Computed values

[DFT-r2SCAN] monoclinic Cl2 F4 Hf1 K2 (space group C2/m, no. 12): V_zz at the K nucleus = 1.25 ×10²¹ V/m², electric field gradient asymmetry η at the potassium nucleus = 0.49, K quadrupolar coupling magnitude = 1.82 MHz, highest nuclear quadrupole resonance frequency of potassium = 0.947 MHz, V_zz at the Hf nucleus = 40.8 ×10²¹ V/m², electric field gradient asymmetry η at the hafnium nucleus = 0.36
[DFT-r2SCAN] hexagonal Au1 S2 Ta1 (space group P6₃/mmc, no. 194): V_zz at the Ta nucleus = -12.5 ×10²¹ V/m², electric field gradient asymmetry η at the tantalum nucleus = 0.00, Ta quadrupolar coupling magnitude = 959 MHz, highest nuclear quadrupole resonance frequency of tantalum = 205 MHz, V_zz at the S nucleus = 5.96 ×10²¹ V/m², electric field gradient asymmetry η at the sulfur nucleus = 0.00